Computed values

With r²SCAN+rVV10 and r²SCAN, we obtain for Ba4SnTe5 (barium tin telluride) (I4, tetragonal) an effective LO phonon energy ħω_LO of 14 meV. With r2SCAN, we obtain for GaAl3N4 (gallium aluminum nitride) (Pm, monoclinic) an effective LO phonon energy ħω_LO of 106 meV. With r²SCAN+rVV10 and r²SCAN, we obtain for InTe (indium(II) telluride) (R-3m, rhombohedral) an effective LO phonon energy ħω_LO of 20 meV. Calculations on 6H-perovskite Ba3MgSb2O9 with r2SCAN yield an effective LO phonon energy ħω_LO of 50 meV.